{"compound": "SrPbHgO2Cl2", "space_group": "Cm", "method": "r²SCAN", "E_hull [meV atom⁻¹]": 0.0, "E_coh per atom [eV/atom]": 3.67, "density [g/cm³]": 6.43, "formation enthalpy with spin-orbit coupling [eV/atom]": -1.720}
{"compound": "F7 Hf1 K1 Pd1", "space_group": "Pnna, orthorhombic", "method": "r²SCAN", "E_hull [meV atom⁻¹]": 16, "E_coh per atom [eV/atom]": 4.86, "density [g/cm³]": 5.29, "formation enthalpy with spin-orbit coupling [eV/atom]": -3.110}
{"compound": "C3 K1 N3 O4", "space_group": "C2/m, monoclinic", "method": "r²SCAN", "E_hull [meV atom⁻¹]": 700, "E_coh per atom [eV/atom]": 4.80, "density [g/cm³]": 2.17}
{"compound": "Ag2 F6 K2 Pb1", "space_group": "C2/m, monoclinic", "method": "r²SCAN", "E_hull [meV atom⁻¹]": 86, "E_coh per atom [eV/atom]": 3.53, "density [g/cm³]": 5.02, "formation enthalpy with spin-orbit coupling [eV/atom]": -2.085}
{"compound": "C3H8CaNO7P", "space_group": "P21, monoclinic", "method": "r2SCAN+rVV10", "E_hull [meV atom⁻¹]": 98, "E_coh per atom [eV/atom]": 4.73, "density [g/cm³]": 2.12}
{"compound": "Ag3 Au1 S2", "space_group": "R32, rhombohedral", "method": "r²SCAN", "E_hull [meV atom⁻¹]": 15, "E_coh per atom [eV/atom]": 3.11, "density [g/cm³]": 6.81, "formation enthalpy with spin-orbit coupling [eV/atom]": -0.111, "measured": "Ag3 Au1 S2 (uytenbogaardtite, R-3c): density = 8.3 g/cm³"}
{"compound": "K3 Li1 Pa2 Se6", "space_group": "C2/m, monoclinic", "method": "r2SCAN+rVV10", "E_hull [meV atom⁻¹]": 1, "E_coh per atom [eV/atom]": 4.49, "density [g/cm³]": 5.03, "formation enthalpy with spin-orbit coupling [eV/atom]": -1.629}
{"compound": "PON", "space_group": "P32", "method": "r²SCAN", "E_hull [meV atom⁻¹]": 27, "E_coh per atom [eV/atom]": 4.93, "density [g/cm³]": 3.02}
{"compound": "Na2Sr(CO3)2", "space_group": "R-3", "method": "r²SCAN", "E_hull [meV atom⁻¹]": 37, "E_coh per atom [eV/atom]": 5.40, "density [g/cm³]": 2.98}
{"compound": "AgCdScCl6", "space_group": "P-31c", "method": "r2SCAN+rVV10", "E_hull [meV atom⁻¹]": 12, "E_coh per atom [eV/atom]": 3.57, "density [g/cm³]": 3.67}
{"compound": "weissbergite (thallium antimony disulfide)", "space_group": "P-1, triclinic", "method": "r2SCAN+rVV10", "E_hull [meV atom⁻¹]": 0.0, "E_coh per atom [eV/atom]": 3.24, "density [g/cm³]": 6.06, "formation enthalpy with spin-orbit coupling [eV/atom]": -0.377, "measured": "density = 5.79 g/cm³ (weissbergite)"}
{"compound": "Ag2 Ge1 Mn1 Te4", "space_group": "Pmn21, orthorhombic", "method": "r2SCAN+rVV10", "E_hull [meV atom⁻¹]": 31, "E_coh per atom [eV/atom]": 3.16, "density [g/cm³]": 5.77, "formation enthalpy with spin-orbit coupling [eV/atom]": -0.165}
{"compound": "Ag1 Pa1 Rb1 Se3", "space_group": "Cmcm, orthorhombic", "method": "r2SCAN+rVV10", "E_hull [meV atom⁻¹]": 0.0, "E_coh per atom [eV/atom]": 4.50, "density [g/cm³]": 6.36, "formation enthalpy with spin-orbit coupling [eV/atom]": -1.331}
{"compound": "Cr1 N2 Sc1", "space_group": "R-3m, rhombohedral", "method": "r²SCAN", "E_hull [meV atom⁻¹]": 0.0, "E_coh per atom [eV/atom]": 5.82, "density [g/cm³]": 5.21}
{"compound": "plutonium phosphide", "space_group": "Fm-3m, cubic", "method": "r²SCAN", "E_hull [meV atom⁻¹]": 0.0, "E_coh per atom [eV/atom]": 4.80, "density [g/cm³]": 9.74, "formation enthalpy with spin-orbit coupling [eV/atom]": -1.514, "measured": "density = 9.88 g/cm³ (NaCl type), formation enthalpy = -318 kJ/mol, or -1.6479 eV/atom (298 K)"}
{"compound": "C4H4CuIN2S", "space_group": "P-1, triclinic", "method": "r2SCAN+rVV10", "E_hull [meV atom⁻¹]": 225, "E_coh per atom [eV/atom]": 4.55, "density [g/cm³]": 2.94, "formation enthalpy with spin-orbit coupling [eV/atom]": -0.052}
{"compound": "Ni1 O4 V1", "space_group": "Cm, monoclinic", "method": "r2SCAN+U", "E_hull [meV atom⁻¹]": 136, "density [g/cm³]": 4.86}
{"compound": "As2 Ca1 H1 K3 O8", "space_group": "C2/m, monoclinic", "method": "r²SCAN", "E_hull [meV atom⁻¹]": 0.0, "E_coh per atom [eV/atom]": 4.36, "density [g/cm³]": 3.19}
{"compound": "Bi1 Rb1 Se2", "space_group": "R-3m, rhombohedral", "method": "r2SCAN+rVV10", "E_hull [meV atom⁻¹]": 0.0, "E_coh per atom [eV/atom]": 3.11, "density [g/cm³]": 5.94, "formation enthalpy with spin-orbit coupling [eV/atom]": -0.840}
{"compound": "RbSmO2", "space_group": "R-3m", "method": "r²SCAN", "remark": "4f levels left out", "E_hull [meV atom⁻¹]": 0.0, "density [g/cm³]": 6.12}
{"compound": "Cu2 Se4 Th1 Tl2", "space_group": "C2/m, monoclinic", "method": "r2SCAN+rVV10", "E_hull [meV atom⁻¹]": 4, "E_coh per atom [eV/atom]": 4.26, "density [g/cm³]": 7.89, "formation enthalpy with spin-orbit coupling [eV/atom]": -0.882}
{"compound": "CaIn2P2", "space_group": "R-3m", "method": "r2SCAN+rVV10", "E_hull [meV atom⁻¹]": 0.0, "E_coh per atom [eV/atom]": 3.69, "density [g/cm³]": 4.49}
{"compound": "silver tetracyanoaurate(III)", "space_group": "P2/c, monoclinic", "method": "r²SCAN", "E_hull [meV atom⁻¹]": 586, "E_coh per atom [eV/atom]": 5.03, "density [g/cm³]": 3.46, "formation enthalpy with spin-orbit coupling [eV/atom]": 0.554}
{"compound": "strontium tin oxide", "space_group": "C2221, orthorhombic", "method": "r²SCAN", "E_hull [meV atom⁻¹]": 117, "E_coh per atom [eV/atom]": 5.08, "density [g/cm³]": 5.97, "formation enthalpy with spin-orbit coupling [eV/atom]": -2.361, "measured": "SrSnO3 (perovskite, Pnma): density = 6.434 g/cm³ (from unit-cell volume)"}